First-principles data

formula & space group & theory & energy above the ground-state hull [meV atom⁻¹] & energy of cohesion [eV/atom] & crystallographic density D$_{x}$ [g/cm3] & heat of formation with spin-orbit effects included [eV/atom] \\
\hline
RbTlPu$_{2}$Cl$_{8}$ & #10 & r2SCAN+rVV10 & 107 & 3.95 & 4.43 & -2.147 \\
ULi$_{5}$S$_{5}$ & C2/m & r2SCAN & 29 & 4.10 & 3.26 & -1.553 \\